Calculations on InAl2Sb3 (I-4m2) with PET-OMat-S+D3(BJ) (machine-learned potential) yield a volume of the conventional unit cell (Z = 2) of 371.4 Å³ and a volume per atom of 30.95 Å³.
With PBE, we obtain for L12 AlCu3 a volume of the unit cell (4 atoms) of 50.58 Å³ and a volume per atom of 12.65 Å³.
Calculations on Au2HgSiSe4 (I-42m) with HSE06 yield a unit cell volume of 406.9 Å³ and a number of atoms in the cell of 16.
Calculations on L10 NiCu with PBEsol yield a volume of the unit cell of 21.59 Å³ and a number of atoms in the cell of 2.
Calculations on Hf4ZrS9Te (P3m1) with rev-vdW-DF2 yield a unit cell volume of 343.8 Å³, a number of atoms in the cell of 15 and a volume per atom of 22.92 Å³.
With r²SCAN+U, we obtain for LaNiO2(OH) (Pmc21) a unit cell volume of 258.0 Å³, a number of formula units Z of 4 and a volume per atom of 10.75 Å³.
With PBEsol, we obtain for Co3PdGe4 (C2/m) a unit cell volume of 216.7 Å³ and a number of formula units Z of 2.
Calculations on Hg3O2Cl2 (P21/c) with PBE yield a cell volume of 293.4 Å³, a number of atoms in the cell of 14 and a volume per atom of 20.96 Å³.
With HSE06, we obtain for SnHg2ZnTe4 (P3m1) a cell volume of 288.0 Å³ and a number of atoms in the cell of 8.
Calculations on LuZn2 (P6/mmm) with PET-MAD-S 1.6 (machine-learned potential) yield a unit-cell volume (3 atoms) of 55.71 Å³.
With r2SCAN, we obtain for FeAg (P4/mmm) a unit cell volume of 29.88 Å³ and a number of formula units Z of 1.
With r²SCAN+rVV10, we obtain for V2AsC (P63/mmc) a conventional cell volume of 93.87 Å³ and a number of formula units Z of 2.
With HSE06+D3, we obtain for PbBi2Te2Se2 (R-3m) a cell volume (hexagonal axes) of 628.1 Å³ and a number of formula units Z of 3.
With PBE, we obtain for body-centered cubic Au a volume of the conventional unit cell (2 atoms) of 35.90 Å³.
With r²SCAN+U, we obtain for alpha-MnO2 a conventional cell volume (24 atoms) of 270.2 Å³.
Calculations on Mn5Ru (Amm2) with PET-OMat-S (machine-learned potential) yield a volume of the conventional unit cell of 134.7 Å³, a number of atoms in the cell of 12 and a volume per atom of 11.22 Å³.
Calculations on ZnS (Pa-3) with r²SCAN+rVV10 yield a unit cell volume of 286.4 Å³ and a number of formula units Z of 8.
Calculations on L10 FePd (P4/mmm) with EAM (force field) yield a unit cell volume (2 atoms) of 26.73 Å³.
Calculations on TlF (P4/nmm) with r²SCAN+rVV10+SOC yield a cell volume V of 80.74 Å³ and a number of formula units Z of 2.
With r²SCAN+rVV10, we obtain for BiAlCl6 (P21) a unit cell volume of 453.6 Å³, a number of formula units Z of 2 and a volume per atom of 28.35 Å³.
With PBEsol, we obtain for Mn3Fe5 (Cmm2) a volume of the unit cell (16 atoms) of 172.2 Å³ and a volume per atom of 10.76 Å³.
With PBEsol, we obtain for Ni5Pb (Cmmm) a cell volume (12 atoms) of 146.5 Å³.
Calculations on Tl2MoBr6 (I4/m) with r²SCAN+U+rVV10 yield a unit cell volume of 544.3 Å³ and a number of atoms in the cell of 18.
Calculations on LaAg2InO2Se2 (P4mm) with SevenNet-0 (machine-learned potential) yield a cell volume (8 atoms) of 156.0 Å³.